Crystal; Space group; Theory; Result
triclinic Cu16InAl15Se24S8; P1, triclinic; B3LYP; "volume of the unit cell 1420 Å³; number of formula units Z 1; volume per atom 22.19 Å³"
rhombohedral Zr5Al2Si3; R-3m, rhombohedral; r²SCAN; unit cell volume (hexagonal axes, Z = 3) 627.7 Å³
tetragonal K2NaLaF6; P4/mbm, tetragonal; r²SCAN; "cell volume 359.7 Å³; number of atoms in the cell 20"
cubic Cs2KMnF6; Fm-3m, cubic; revTPSS; "unit-cell volume 758.8 Å³; number of atoms in the cell 40; volume per atom 18.97 Å³"